DFT results

LuCu2Si2 (space group I4/mmm) by r2SCAN meta-GGA => interband ε2 averaged over 800–2500 nm 24
TaNiRhIr (space group Pmmm, #47) by r2SCAN meta-GGA => interband ε2 averaged over 800–2500 nm 28
CoPd8 (space group I4/mmm, #139) by r2SCAN meta-GGA => interband ε2 averaged over 800–2500 nm 47
La4Pd5Au2 (space group P2/m, #10) by r2SCAN meta-GGA => interband ε2 averaged over 800–2500 nm 31
Ba2Ru4Ge3As (space group Amm2, #38) by r2SCAN meta-GGA => interband ε2 averaged over 800–2500 nm 16
TiV2P (space group Cmcm, #63) by r2SCAN meta-GGA => interband ε2 averaged over 800–2500 nm 38
TaPtSe5 (space group Cmcm) by r²SCAN+rVV10 => interband ε2 averaged over 800–2500 nm 17
ZrTi2Ru (space group P4/mmm, #123) by r2SCAN meta-GGA => interband ε2 averaged over 800–2500 nm 37